First-principles data

| formula | space group | theory | result |
|---|---|---|---|
| Ba2CoTeO6 | C2/m | r²SCAN+U | m*_DOS (electrons) 0.46 mₑ; N_C (300 K) 7.7e+18 cm^-3; energy of the next same-spin conduction band above the lowest conduction band 0.43 eV; m_h 9.1 mₑ; m_dh* 7.6 mₑ; N_v at room temperature 5.2e+20 cm^-3 |
| Ba6O5Se | C2/m | r2SCAN meta-GGA | m*_DOS (electrons) 0.73 mₑ; N_C (300 K) 1.5e+19 cm^-3; CB1–CB2 separation 0.72 eV; m_h 1.1 mₑ; m_dh* 4.9 mₑ; N_v at room temperature 2.7e+20 cm^-3 |
| C10H16Cl4Se | C2/c | r²SCAN+rVV10 | m*_DOS (electrons) 17 mₑ; N_C (300 K) 1.8e+21 cm^-3; CB1–CB2 separation 0.00 eV; m_h 2.8 mₑ; m_dh* 3.1 mₑ; N_v at room temperature 1.4e+20 cm^-3 |
| europium(II) tetraborate | Pmn2_1 | r2SCAN meta-GGA | m*_DOS (electrons) 0.97 mₑ; N_C (300 K) 2.4e+19 cm^-3; energy of the next same-spin conduction band above the lowest conduction band 0.34 eV; energy distance to the bottom of the conduction band of opposite spin 0.87 eV; spacing between the uppermost valence band and the next one of like spin 0.00 eV |